Formula & Space group & Case & Theory & Remark & Result & experiment \\
\hline
Ag$_2$O$_7$V$_2$ & Fdd2, orthorhombic & - & r2SCAN & - & minimum V–O interatomic distance 1.67 angstrom; minimum Ag–O interatomic distance 2.11 angstrom & - \\
GaH$_2$Rb & Pnma, orthorhombic & - & r2SCAN & - & VB1–VB2 splitting 0.03 eV & - \\
cubic O$_3$Sc$_2$ & - & - & r²SCAN+D3 & - & lattice parameter a 9.807 angstrom & a = 9.845 Å (cubic) \\
C10H14O4Pt & P-1 & - & HSE06+D3 & doubtful & m$_e$* 2.55 m₀ & - \\
N$_3$ScW & R3c, rhombohedral & - & rSCAN & - & computed E$_g$ 1.60 eV & - \\
ScNaK$_2$F$_6$(100) & I4/m & t$_{film}$ = 11.9 Å & r²SCAN+D3(BJ) & - & surface ionization potential (IP) 7.14 eV & - \\
W3MoS2Se4Te2 & P3m1 & Br substituting for Se (site 3 of 4), 1 in 12 & EV93 & - & computed energy gap between occupied and unoccupied states 0.000 eV & - \\
K2NiF4-type Ca$_2$GeO$_4$(001) surface & I4/mmm, tetragonal & - & r²SCAN+rVV10 & - & specific surface energy 1.16 J m-2 & - \\
La2TcO5 & I4/m & - & HSE06 & - & computed E$_g$^dir 1.96 eV; computed E$_g$^SOC 1.90 eV & - \\
C14H12B2O4 & P21/c & - & r²SCAN+rVV10 & - & hole effective mass at 9° from the normal to the ab plane 0.76 m₀; b-axis hole effective mass 4.5 m₀; hole effective mass at 9 degrees from the crystallographic a direction 12 m₀ & - \\
CuGe$_{10}$SbTe$_{12}$ & P$\bar{3}$m1, trigonal & - & r²SCAN+D4 & - & cell volume per atom 27.1 Å³ per atom & - \\
NdGa2Al2 & I4/mmm & - & r2SCAN & metallic, and in good metals electrons carry most of the heat & K/G 2.63; longitudinal acoustic velocity 4.65 km s⁻¹; transverse sound velocity 2.34 km s⁻¹; v$_m$ 2.62 km s⁻¹; Debye temperature 289 K; lower limit of lattice thermal conductivity 0.71 W/m·K & - \\